Simulation summary

| crystal | symmetry | system | theory | remark | result |
|---|---|---|---|---|---|
| monoclinic Cu1 F6 Sc1 Tl1 | C2 | - | r²SCAN | - | magnetization 0.075 T |
| Sr2FePtO6 | P21/c | at 300 K | r2SCAN+U | - | 50% quantile of the κ_L-weighted phonon frequency distribution for a 100 nm grain size 70 cm-1; 90% quantile of the κ_L-weighted phonon frequency distribution for a 100 nm grain size 220 cm-1 |
| rhombohedral In4 S1 Se1 | R-3m | 2:2 superlattice | HSE | - | density of states within about 0.4 eV of the Fermi energy 0.288 states/eV per atom |
| monoclinic Cl1 In1 S4 Sb2 | C2/m | n-type conduction | r2SCAN + SOC | - | thermoelectric power (TEP) at 900 K with doping of 1e+18 per cubic centimetre -624 μV K⁻¹; thermoelectric power (TEP) at 900 K with doping of 1e+19 per cubic centimetre -426 μV K⁻¹; thermoelectric power (TEP) at 900 K with doping of 1e+20 per cubic centimetre -229 μV K⁻¹; thermoelectric power (TEP) at 900 K with doping of 1e+21 per cubic centimetre -69 μV K⁻¹ |
| orthorhombic B2 Cu1 Rh3 | Ibam | - | r²SCAN | - | electronic density of states at the Fermi level N(E_F) 0.44 per eV per atom |
| tetragonal Br5 Cs2 F1 Sn1 | I4mm | - | r2SCAN+rVV10 | - | E_above_hull 31 meV atom⁻¹; cohesive energy per atom 3.18 eV/atom; mass per unit volume 4.40 g/cm3; formation energy with SOC -1.693 eV/atom |
| CaGa2S4 | Fddd | Ni on Ga's site, site 32h at 0.12 0.26 0.75 | r2SCAN with HSE06 band edges | - | full width at half maximum of the emission band at 300 K for electron capture at charge 0 0.39 eV |
| tetragonal Be1 Hg1 Te2 | I-42d | interstitial hydrogen atom (H(i)) | HSE | - | (+/-) transition level above the valence band 1.01 eV; (+/-) transition level below the conduction band 0.90 eV |
| tetragonal Na2 O4 Rb1 Sb1 | I-42m | ε_biax = +3% in the (001) plane, all other strains zero | r²SCAN | - | lowest q = 0 optical phonon frequency ν_opt (minus sign if imaginary) 94.13 cm-1; average high-frequency dielectric constant 2.656; zero-frequency electronic refractive index (directional average) 1.630; linear birefringence (e-ray index minus o-ray index) 0.015 |
| amorphous In39Ga30Zn19Sn12 oxide | - | - | r2SCAN with HSE06's shift | a learned potential made the glass | index of refraction (n) for 633 nm light 2.049 |
| tetragonal carbon dioxide (CO2) | P4_2/mnm | pressure: 2 GPa | LAK | - | computed E_gap 7.0 eV |
| orthorhombic Co5 Zn7 Zr1 | Imm2 | - | r²SCAN | - | zirconium 4d occupation number per atom 3.5; normalized first moment of the occupied Zr 4d projected density of states about E_F -2.31 eV; cobalt 3d occupation number per atom 7.9; normalized first moment of the occupied Co 3d projected density of states about E_F -2.54 eV; zinc 3d occupation number per atom 10; normalized first moment of the occupied Zn 3d projected density of states about E_F -7.54 eV |